fluorite-type SiO2 (Fm-3m) | CHGNet 0.3.0 (machine-learned potential) | unit cell volume 101.0 Å³ | number of formula units Z 4
strontium orthovanadate (Sr₃V₂O₈) (R3̄m, #166) | HSE06 | unit cell volume (hexagonal axes) 553.1 Å³ | number of atoms in the cell 39
CaMgAgAu₄ (I4̄m2, #119) | PET-OMAD-S (machine-learned potential) | unit cell volume 264.3 Å³ | number of atoms in the cell 14
MnAuNbS₄ (P3m1, #156) | HSE06+D3 | unit cell volume (7 atoms) 124.9 Å³
KRbAsOF₅ (Imm2, #44) | SevenNet-0+D3(BJ) (machine-learned potential) | unit cell volume (18 atoms) 298.7 Å³
Pd₃S₂ (R32, #155) | HSE06 | unit cell volume (hexagonal axes, Z = 3) 256.2 Å³
rocksalt zirconium mononitride | PBEsol | unit cell volume (8 atoms) 94.28 Å³ | volume per atom 11.79 Å³
PtCuNi (P3m1, #156) | N12 | unit cell volume 76.36 Å³ | number of formula units Z 2 | volume per atom 12.73 Å³